First-principles data

- CoWGe (#186): GGA-PBEsol lowest optical-branch frequency at the BZ center (negative for an imaginary mode) 118.5 cm⁻¹
- VSTe (#24): MACE-MPA-0 (machine-learned potential) lowest optical-branch frequency at the BZ center (negative for an imaginary mode) 38.94 cm⁻¹
- Mo2PtB2 (Immm): MACE-MPA-0 (machine-learned potential) lowest optical-branch frequency at the BZ center (negative for an imaginary mode) 105.1 cm⁻¹
- 4H-Au (#194): EAM (force field) lowest optical-branch frequency at the BZ center (negative for an imaginary mode) 37.24 cm⁻¹
- Bi2Sb2SSeTe4 (Cm), -2% uniaxial strain along [001]: r2SCAN+D3(BJ) lowest optical-branch frequency at the BZ center (negative for an imaginary mode) 31.77 cm⁻¹
- Ir3Ni (#221): MACE-MPA-0 (machine-learned potential) lowest optical-branch frequency at the BZ center (negative for an imaginary mode) 98.98 cm⁻¹
- AlLaSi (#187), with the lattice vectors of LaAlGe: r²SCAN lowest optical-branch frequency at the BZ center (negative for an imaginary mode) 92.22 cm⁻¹
- Pd2VHfSi4 (#123): r²SCAN lowest optical-branch frequency at the BZ center (negative for an imaginary mode) 54.99 cm⁻¹
- NbSr2O4 (#139): GGA-PBEsol lowest optical-branch frequency at the BZ center (negative for an imaginary mode) 87.13 cm⁻¹
- RhBr3 (#12), external pressure of 4 GPa: rVV10 lowest optical-branch frequency at the BZ center (negative for an imaginary mode) 73.96 cm⁻¹
- InRu2Hf (#225): LDA lowest optical-branch frequency at the BZ center (negative for an imaginary mode) 147.5 cm⁻¹
- AlSc6N7 (#71), +1.6% isotropic strain within the (001) plane: HSE lowest optical-branch frequency at the BZ center (negative for an imaginary mode) -158.5 cm⁻¹
- CoMnZrGe (#216): PET-OMat-S (machine-learned potential) lowest optical-branch frequency at the BZ center (negative for an imaginary mode) 193.2 cm⁻¹
- Sn3SSe5 (P3m1), at 2 GPa: rVV10 lowest optical-branch frequency at the BZ center (negative for an imaginary mode) 25.97 cm⁻¹
- Ga2ZnSe4 (#111): AM05 lowest optical-branch frequency at the BZ center (negative for an imaginary mode) 69.40 cm⁻¹
- CuZnPt2Ba4Sb4 (#44): r²SCAN lowest optical-branch frequency at the BZ center (negative for an imaginary mode) 49.99 cm⁻¹